First-principles data

When CoFeSn (P6_3/mmc) is calculated with PBEsol+SOC, the magnetic moment is 3.10 μB/formula unit.

When Al2Cu4Y (I4/mmm) is calculated with r²SCAN, the net magnetic moment is 0.00 μB/formula unit.

We ran mTASK on La2FeAlO6 (P4/mmm) (remark: another spin order may be lower) and found that its total spin moment is 5.0 μB per formula unit.

We ran r²SCAN on Y12ScIn3 (P4/mmm) and found that its net magnetic moment is 6.25 μB per formula unit.